Calculated properties

## In3ZnPt2Y3 (space group P-62m)
DFT-r2SCAN results
n(Y 4d) per atom summed over filled states: 2.1
band center ε_4d − E_F of occupied Y states: -2.53 eV
n(Pt 5d) per atom summed over filled states: 9.0
band center ε_5d − E_F of occupied Pt states: -3.32 eV
n(Zn 3d) per atom summed over filled states: 9.9
band center ε_3d − E_F of occupied Zn states: -7.82 eV

## AlMoTiHf (space group F-43m)
DFT-r2SCAN results
n(Hf 5d) per atom summed over filled states: 3.1
band center ε_5d − E_F of occupied Hf states: -2.00 eV
n(Ti 3d) per atom summed over filled states: 2.8
band center ε_3d − E_F of occupied Ti states: -1.48 eV
n(Mo 4d) per atom summed over filled states: 5.5
band center ε_4d − E_F of occupied Mo states: -1.62 eV

## InRh2Y6 (space group Immm)
DFT-r2SCAN results
n(Y 4d) per atom summed over filled states: 2.0
band center ε_4d − E_F of occupied Y states: -1.63 eV
n(Rh 4d) per atom summed over filled states: 8.4
band center ε_4d − E_F of occupied Rh states: -2.65 eV
n(In 5s) per atom summed over filled states: 1.2
band center ε_5s − E_F of occupied In states: -5.74 eV

## NbCr3Ga2C2 (space group P3m1)
DFT-r2SCAN results
n(Nb 4d) per atom summed over filled states: 4.1
band center ε_4d − E_F of occupied Nb states: -3.10 eV
n(Cr 3d) per atom summed over filled states: 5.0
band center ε_3d − E_F of occupied Cr states: -2.55 eV
n(Ga 4s) per atom summed over filled states: 1.2
band center ε_4s − E_F of occupied Ga states: -6.32 eV

## Ag2SrBaS2F2 (space group P4mm)
DFT-r2SCAN results
n(F 2p) per atom summed over filled states: 5.7
occupied F 2p band centre relative to the VBM: -4.82 eV

## RbHSO4 (space group Pc)
DFT-r2SCAN results
n(O 2p) per atom summed over filled states: 4.9
occupied O 2p band centre relative to the VBM: -2.75 eV

## Sn8RhLa4 (space group Pmm2)
DFT-r2SCAN results
n(Sn 5s) per atom summed over filled states: 1.4
band center ε_5s − E_F of occupied Sn states: -7.00 eV
n(Sn 5p) per atom summed over filled states: 2.6
band center ε_5p − E_F of occupied Sn states: -2.07 eV

## La10Ge3Bi3 (space group P-62m)
DFT-r2SCAN results
n(Ge 4p) per atom summed over filled states: 3.0
band center ε_4p − E_F of occupied Ge states: -1.49 eV
n(Bi 6s) per atom summed over filled states: 1.5
band center ε_6s − E_F of occupied Bi states: -10.93 eV
n(Bi 6p) per atom summed over filled states: 3.5
band center ε_6p − E_F of occupied Bi states: -2.56 eV

## Ga2IrRuCa (space group P4/nmm)
DFT-r2SCAN results
n(Ru 4d) per atom summed over filled states: 7.4
band center ε_4d − E_F of occupied Ru states: -2.11 eV
n(Ir 5d) per atom summed over filled states: 8.3
band center ε_5d − E_F of occupied Ir states: -2.53 eV
n(Ga 4s) per atom summed over filled states: 1.2
band center ε_4s − E_F of occupied Ga states: -6.87 eV

## In3Pt4Y2Ge (space group P-4m2)
DFT-r2SCAN results
n(In 5p) per atom summed over filled states: 2.2
band center ε_5p − E_F of occupied In states: -3.44 eV
n(Ge 4s) per atom summed over filled states: 1.4
band center ε_4s − E_F of occupied Ge states: -8.93 eV
n(Ge 4p) per atom summed over filled states: 2.9
band center ε_4p − E_F of occupied Ge states: -3.73 eV

## Ti6SnN (space group R-3m)
DFT-r2SCAN results
n(Ti 3d) per atom summed over filled states: 2.9
band center ε_3d − E_F of occupied Ti states: -1.47 eV
n(Sn 5s) per atom summed over filled states: 1.3
band center ε_5s − E_F of occupied Sn states: -8.46 eV
n(Sn 5p) per atom summed over filled states: 3.3
band center ε_5p − E_F of occupied Sn states: -3.12 eV

## SnInIrCa (space group C2/m)
DFT-r2SCAN results
n(Sn 5s) per atom summed over filled states: 1.5
band center ε_5s − E_F of occupied Sn states: -7.74 eV
n(Sn 5p) per atom summed over filled states: 2.9
band center ε_5p − E_F of occupied Sn states: -3.29 eV

## C10H12ClNO (space group P-1)
r²SCAN+rVV10 results
n(N 2p) per atom summed over filled states: 3.7
occupied N 2p band centre relative to the VBM: -5.94 eV
n(Cl 3p) per atom summed over filled states: 5.1
occupied Cl 3p band centre relative to the VBM: -2.97 eV

## CaTiSbP3O12 (space group R3c)
DFT-r2SCAN results
n(P 3p) per atom summed over filled states: 1.0
occupied P 3p band centre relative to the VBM: -5.52 eV
n(O 2p) per atom summed over filled states: 5.0
occupied O 2p band centre relative to the VBM: -3.33 eV

## Nb6CsS8 (space group P-3)
DFT-r2SCAN results
n(Cs 5p) per atom summed over filled states: 5.9
band center ε_5p − E_F of occupied Cs states: -9.74 eV
n(Nb 4d) per atom summed over filled states: 4.2
band center ε_4d − E_F of occupied Nb states: -3.05 eV
n(S 3p) per atom summed over filled states: 4.5
band center ε_3p − E_F of occupied S states: -4.60 eV

## delta-CsPbI3 (space group Pnma)
r²SCAN+rVV10 results
n(Cs 5p) per atom summed over filled states: 6.0
occupied Cs 5p band centre relative to the VBM: -7.44 eV
n(Pb 6s) per atom summed over filled states: 2.0
occupied Pb 6s band centre relative to the VBM: -6.82 eV
n(Pb 6p) per atom summed over filled states: 1.6
n(I 5p) per atom summed over filled states: 5.4

## Pt2Ca5Ge (space group I4/mcm)
DFT-r2SCAN results
n(Pt 5d) per atom summed over filled states: 9.5
band center ε_5d − E_F of occupied Pt states: -3.22 eV
n(Ge 4s) per atom summed over filled states: 1.8
band center ε_4s − E_F of occupied Ge states: -8.03 eV
n(Ge 4p) per atom summed over filled states: 4.2
band center ε_4p − E_F of occupied Ge states: -1.66 eV

## C10H4Br4N2 (space group P-1)
r²SCAN+rVV10 results
n(Br 4p) per atom summed over filled states: 5.0
occupied Br 4p band centre relative to the VBM: -2.00 eV

## SnRhLa (space group Pnma)
DFT-r2SCAN results
n(La 5d) per atom summed over filled states: 2.2
band center ε_5d − E_F of occupied La states: -2.52 eV
n(La 4f) per atom summed over filled states: 0.2
band center ε_4f − E_F of occupied La states: -1.93 eV
n(Rh 4d) per atom summed over filled states: 8.4
band center ε_4d − E_F of occupied Rh states: -2.51 eV

## Au3Rh2Hf3 (space group P-62m)
DFT-r2SCAN results
n(Hf 5d) per atom summed over filled states: 2.9
band center ε_5d − E_F of occupied Hf states: -3.04 eV
n(Rh 4d) per atom summed over filled states: 8.3
band center ε_4d − E_F of occupied Rh states: -3.18 eV
n(Au 5d) per atom summed over filled states: 9.6
band center ε_5d − E_F of occupied Au states: -5.09 eV

## Mn2IBr2F (space group P3m1)
r²SCAN+U+rVV10 results
n(Mn 3d) per atom summed over filled states: 5.2
occupied Mn 3d band centre relative to the VBM: -3.85 eV
n(I 5p) per atom summed over filled states: 5.4
occupied I 5p band centre relative to the VBM: -2.51 eV
n(Br 4p) per atom summed over filled states: 5.6
occupied Br 4p band centre relative to the VBM: -2.96 eV

## SnLa (space group Cmcm)
DFT-r2SCAN results
n(Sn 5p) per atom summed over filled states: 2.8
band center ε_5p − E_F of occupied Sn states: -2.05 eV

## NpNiCeO6 (space group P-31c)
r²SCAN+U results
n(Ce 5d) per atom summed over filled states: 1.3
occupied Ce 5d band centre relative to the VBM: -3.07 eV
n(Ce 4f) per atom summed over filled states: 0.8
occupied Ce 4f band centre relative to the VBM: -1.54 eV
n(Ni 3d) per atom summed over filled states: 8.2
occupied Ni 3d band centre relative to the VBM: -2.61 eV

## Zn2MgSc2 (space group P4/mbm)
DFT-r2SCAN results
n(Sc 3d) per atom summed over filled states: 2.2
band center ε_3d − E_F of occupied Sc states: -1.32 eV
n(Zn 3d) per atom summed over filled states: 9.9
band center ε_3d − E_F of occupied Zn states: -7.35 eV

## Pd2CsTe3 (space group P-3m1)
r²SCAN+rVV10 results
n(Cs 5p) per atom summed over filled states: 6.0
occupied Cs 5p band centre relative to the VBM: -8.97 eV
n(Pd 4d) per atom summed over filled states: 9.2
occupied Pd 4d band centre relative to the VBM: -2.96 eV
n(Te 5s) per atom summed over filled states: 1.8
occupied Te 5s band centre relative to the VBM: -11.20 eV

## SrRuO4 (space group I41/amd)
DFT-r2SCAN results
n(Ru 4d) per atom summed over filled states: 5.4
occupied Ru 4d band centre relative to the VBM: -5.79 eV
n(O 2p) per atom summed over filled states: 4.8
occupied O 2p band centre relative to the VBM: -3.83 eV

## YTlSeS (space group P63mc)
r²SCAN+rVV10 results
n(Tl 6s) per atom summed over filled states: 1.9
occupied Tl 6s band centre relative to the VBM: -4.74 eV
n(Tl 6p) per atom summed over filled states: 0.9
n(Y 4d) per atom summed over filled states: 1.8
n(Se 4p) per atom summed over filled states: 4.7
occupied Se 4p band centre relative to the VBM: -2.34 eV

## Sc3NSe (space group Cmcm)
DFT-r2SCAN results
n(Sc 3d) per atom summed over filled states: 1.8
band center ε_3d − E_F of occupied Sc states: -2.10 eV
n(N 2p) per atom summed over filled states: 4.2
band center ε_2p − E_F of occupied N states: -4.17 eV
n(Se 4p) per atom summed over filled states: 4.6
band center ε_4p − E_F of occupied Se states: -5.28 eV

## GaPdRuHf (space group I-4m2)
DFT-r2SCAN results
n(Ga 4s) per atom summed over filled states: 1.1
band center ε_4s − E_F of occupied Ga states: -7.30 eV
n(Ga 4p) per atom summed over filled states: 2.3
band center ε_4p − E_F of occupied Ga states: -3.64 eV

## Cu3POSe3 (space group Cm)
DFT-r2SCAN results
n(Cu 3d) per atom summed over filled states: 9.8
occupied Cu 3d band centre relative to the VBM: -2.32 eV
n(P 3p) per atom summed over filled states: 1.9
occupied P 3p band centre relative to the VBM: -6.61 eV
n(O 2p) per atom summed over filled states: 5.0
occupied O 2p band centre relative to the VBM: -6.13 eV

## InTlCl3 (space group P-3)
r²SCAN+rVV10 results
n(Tl 6s) per atom summed over filled states: 2.0
occupied Tl 6s band centre relative to the VBM: -2.95 eV
n(Tl 6p) per atom summed over filled states: 0.7
n(In 5s) per atom summed over filled states: 1.0
occupied In 5s band centre relative to the VBM: -4.63 eV
n(In 5p) per atom summed over filled states: 1.4

## PtPd3Mn2 (space group Cmmm)
DFT-r2SCAN results
n(Mn 3d) per atom summed over filled states: 5.4
band center ε_3d − E_F of occupied Mn states: -3.24 eV
n(Pd 4d) per atom summed over filled states: 9.4
band center ε_4d − E_F of occupied Pd states: -2.98 eV
n(Pt 5d) per atom summed over filled states: 9.1
band center ε_5d − E_F of occupied Pt states: -3.07 eV